Computed values

Within r²SCAN, Ca2ZnSn3 (P63/mmc) is found to have a mean Bader atomic volume of calcium of 15.7 Å^3, a mean Bader atomic volume of zinc of 21.3 Å^3 and a mean Bader atomic volume of tin of 37.6 Å^3.
KTbS2 (R-3m) was studied in r2SCAN+rVV10, where its mean Bader atomic volume of potassium equals 20.6 Å^3, its mean Bader atomic volume of terbium equals 16.2 Å^3 and its mean Bader atomic volume of sulfur equals 32.9 Å^3.
cuprous tetrafluoroborate (CuBF4) (P21/c) was studied in r²SCAN, where its mean Bader atomic volume of copper equals 15.1 Å^3, its mean Bader atomic volume of boron equals 1.0 Å^3 and its mean Bader atomic volume of fluorine equals 13.8 Å^3.
Within r²SCAN, Mg8Cu2Ag (C2/m) is found to have a mean Bader atomic volume of magnesium of 10.6 Å^3, a mean Bader atomic volume of copper of 36.0 Å^3 and a mean Bader atomic volume of silver of 49.6 Å^3.
Within r²SCAN, Mg2Co5P3 (Cmc21) is found to have a mean Bader atomic volume of magnesium of 5.0 Å^3, a mean Bader atomic volume of cobalt of 12.2 Å^3 and a mean Bader atomic volume of phosphorus of 16.1 Å^3.
Within r2SCAN+rVV10, Na3BaAs2 (Immm) is found to have a mean Bader atomic volume of sodium of 10.9 Å^3, a mean Bader atomic volume of barium of 30.4 Å^3 and a mean Bader atomic volume of arsenic of 49.2 Å^3.
Within r²SCAN, Cu2HfIn (Fm-3m) is found to have a mean Bader atomic volume of copper of 15.6 Å^3, a mean Bader atomic volume of hafnium of 14.5 Å^3 and a mean Bader atomic volume of indium of 18.4 Å^3.
Within r²SCAN, NdIrSi (P213) is found to have a mean Bader atomic volume of neodymium of 20.1 Å^3, a mean Bader atomic volume of iridium of 29.6 Å^3 and a mean Bader atomic volume of silicon of 13.8 Å^3.
Within r2SCAN+rVV10, Bi2SnS4 (R-3m) is found to have a mean Bader atomic volume of bismuth of 22.6 Å^3, a mean Bader atomic volume of tin of 21.6 Å^3 and a mean Bader atomic volume of sulfur of 28.1 Å^3.
SrAg2GeSe2S2 (C2) was studied in r²SCAN, where its mean Bader atomic volume of silver equals 21.5 Å^3, its mean Bader atomic volume of strontium equals 20.2 Å^3, its mean Bader atomic volume of germanium equals 13.6 Å^3, its mean Bader atomic volume of selenium equals 30.7 Å^3 and its mean Bader atomic volume of sulfur equals 27.6 Å^3.
Within r²SCAN, Li3LaBi2 (P-3m1) is found to have a mean Bader atomic volume of lithium of 4.1 Å^3, a mean Bader atomic volume of lanthanum of 25.4 Å^3 and a mean Bader atomic volume of bismuth of 54.9 Å^3.
SrNi2Rh (Pmmn) was studied in r²SCAN, where its mean Bader atomic volume of strontium equals 20.4 Å^3, its mean Bader atomic volume of nickel equals 16.8 Å^3 and its mean Bader atomic volume of rhodium equals 24.3 Å^3.
La2Pd6GaB (Pmmn) was studied in r²SCAN, where its mean Bader atomic volume of lanthanum equals 21.2 Å^3, its mean Bader atomic volume of palladium equals 19.9 Å^3, its mean Bader atomic volume of gallium equals 15.7 Å^3 and its mean Bader atomic volume of boron equals 6.6 Å^3.
Within r²SCAN, YRhGa4Al (P4/mmm) is found to have a mean Bader atomic volume of yttrium of 15.0 Å^3, a mean Bader atomic volume of rhodium of 19.6 Å^3, a mean Bader atomic volume of gallium of 18.1 Å^3 and a mean Bader atomic volume of aluminum of 18.5 Å^3.
Sr2Pt3InSi4 (P-4m2) was studied in r²SCAN, where its mean Bader atomic volume of strontium equals 17.1 Å^3, its mean Bader atomic volume of platinum equals 25.6 Å^3, its mean Bader atomic volume of indium equals 19.1 Å^3 and its mean Bader atomic volume of silicon equals 15.4 Å^3.
Within r²SCAN, ordered SrGa1.5Al2.5 (Ibam) is found to have a mean Bader atomic volume of strontium of 19.4 Å^3, a mean Bader atomic volume of gallium of 30.0 Å^3 and a mean Bader atomic volume of aluminum of 17.1 Å^3.